Mn1 Na3 Se6 Ti2 [No. 2]; r2SCAN; volume of the conventional unit cell (Z = 1): 259.3 Å³
WMoO6 [Amm2]; rev-vdW-DF2; conventional cell volume: 203.7 Å³; number of formula units Z: 2
ZnBe2Se3 [P31]; r²SCAN+rVV10; cell volume: 337.0 Å³; number of formula units Z: 3
As2 S3 [No. 161]; r²SCAN+rVV10; cell volume (hexagonal axes): 772.8 Å³; number of formula units Z: 6